Computed values

Compound	Symmetry	System	Functional	Result
VTiNiS₄	Cm, No. 8	-	r2SCAN meta-GGA	heat of formation -1.19 eV per atom
monoclinic zirconium oxide	-	complex of a Si-for-Zr substitution and a C-for-O substitution (SiZr–CO)	r2SCAN meta-GGA	(4+/3+) CTL above the VBM 1.95 eV; (3+/2+) CTL above the VBM 2.07 eV; (2+/2-) CTL above the VBM 2.65 eV